According to r2SCAN meta-GGA, GdPt6Pb (space group Fm-3m) has a largest local moment of 7.01 μ_B, a saturation magnetic polarisation J_s of 0.60 T, an absolute spin polarisation at the Fermi level of 1 % and an E(lowest non-FM order) − E(FM) of 11 meV per magnetic atom.